First-principles data

orthorhombic InCdSr4Si2 (Pmm2), (1+1) SL by r2SCAN meta-GGA -> average distance between Cd and its 2 nearest neighbours 2.722 Å